Simulation summary

r2SCAN meta-GGA predicts that Zr₅Ge₃N (P6₃/mcm, no. 193) has a plasma frequency ω_p of 2.61 eV, a root-mean-square Fermi velocity of 3.41 ×10⁵ m/s, a resistivity–mean free path product (ρλ) of 26.3 ×10⁻¹⁶ Ω m², a minimum plasma frequency of 2.15 eV, a plasma frequency along the direction where it is highest of 3.36 eV and a resistivity–mean free path product along the best axis of 17.6 ×10⁻¹⁶ Ω m².